Simulation summary

| compound | theory | memory window [V] | log10 of the retention time in s | log10 of the erase time in s |
|---|---|---|---|---|
| threefold vacancy beside Si in HfO2, 4.8 nm on 3 nm of SiO2 | HSE06 defect levels and relaxation energies in a Poisson and trap-rate device model | 4.77 | 5.38 | -0.912 |